Calculated properties

## magnesium niobium nitride Mg2NbN2 [P-3m1, no. 164]
r2SCAN+rVV10 results
volume of the unit cell: 62.55 Å³
number of atoms in the cell: 5

## RuSn intermetallic [Pm-3m, no. 221]
r2SCAN-L results
volume of the unit cell (2 atoms): 33.69 Å³

## face-centered cubic titanium
DFT (PBEsol) results
volume of the unit cell: 66.75 Å³
number of atoms in the cell: 4

## Ba2Ca3Ge [R-3m]
DFT (r2SCAN) results
volume of the unit cell (hexagonal axes): 726.8 Å³
number of atoms in the cell: 18
volume per atom: 40.38 Å³

## Ba2PdZn6Ga [R-3m]
DFT (r2SCAN) results
volume of the unit cell (hexagonal axes): 669.9 Å³
number of formula units Z: 3
volume per atom: 22.33 Å³

## MgTh2N2S2 [R-3m]
DFT (r2SCAN) results
volume of the unit cell (hexagonal axes): 402.8 Å³
number of atoms in the cell: 21
volume per atom: 19.18 Å³

## Li2Al intermetallic [Cmcm, no. 63]
r2SCAN+rVV10 results
volume of the unit cell: 197.6 Å³
number of atoms in the cell: 12

## wurtzite Si0.5Ge0.5 [P63mc, no. 186]
SevenNet-0 (machine-learned potential) results
volume of the unit cell: 88.26 Å³
number of atoms in the cell: 4